Crystal & Space group & Method & Remark & Result \\
\hline
Ti6InBi & Pm-3 & DFT (PBEsol) & - & magnetic moment 0.00 μB/atom \\
monoclinic Ca$_8$Ir$_2$Zn & Cm, no. 8 & DFT (r2SCAN) & - & volume 29.9 Å³/atom \\
Os(0001) on MgCO3(10−14) (calcite structure) & - & r²SCAN+rVV10 & - & spacing 2.28 Å \\
monoclinic CdRhF$_5$ & C2/c, no. 15 & DFT (r2SCAN) & - & formation energy -2.05 eV/atom \\
tetragonal Cu$_3$AlS$_4$ & I-42m, no. 121 & DFT-LDA & - & volume 17.0 Å³/atom \\
Li3O & Pm-3m & DFT (r2SCAN) & - & volume 13.8 Å³/atom \\
Ti2In & P63/mmc & DFT (r2SCAN) & - & density of states within about 0.2 eV of the Fermi level 1.191 states/eV per atom \\
C22H24Cl2N2O4 & P-1 & hybrid DFT (HSE06) & - & calculated band gap 2.63 eV \\
triclinic C$_{13}$H$_{13}$NO$_2$S & P-1, no. 2 & r²SCAN+rVV10 & - & electron mass (at 2° from [011]) 1.9 m_e; electron mass (at 13° from the normal to the bc plane) 8.4 m_e; electron mass (at 16° from [1−11]) 43 m_e \\
LaAgZnAs2 & P3m1 & hybrid DFT (HSE06) & - & calculated band gap 0.79 eV \\
FeNiSi & Pnma & DFT (r2SCAN) & - & bulk modulus 183 GPa \\
orthorhombic Pd$_4$Te & Fdd2, no. 43 & DFT (r2SCAN) & - & width of the hyperbolic range of photon energy 0.00 eV; chroma C* 6; lightness L* 80; redness a* -2; yellowness b* 6; least plasma energy over polarisations 2.98 eV \\
tetragonal Ti$_2$NbRh$_2$Al$_5$ & P4/mbm, no. 127 & DFT (r2SCAN) & - & plasma frequency 1.91 eV; rms Fermi velocity 2.91 ×10⁵ m/s; resistivity times mean free path 41.6 ×10⁻¹⁶ Ω m²; lowest plasma frequency 1.84 eV; highest plasma frequency 1.95 eV; resistivity times mean free path along best axis 39.0 ×10⁻¹⁶ Ω m² \\
ITO glass (In:Sn = 90:10) & - & r²SCAN+rVV10 & a learned potential made the glass & electronic dielectric constant 4.52; static dielectric constant 16.0 \\
orthorhombic BaLaAuTeSe$_2$ & Cmcm, no. 63 & HSE06+SOC & - & undoped Seebeck coefficient (900 K) 38 μV/K \\
triclinic C$_{24}$H$_{26}$CuO$_4$ & P-1, no. 2 & r²SCAN+rVV10 & - & magnetic moment 0.02 μB/atom \\